Crystal & Space group & System & Theory & ΔE_f [eV] \\
\hline
tetragonal B4PAsSb2 & No. 121 & neutral antimony on the arsenic site (SbAs), relative to the pure elements, supercell of 32 atoms & r2SCAN meta-GGA & 0.7 \\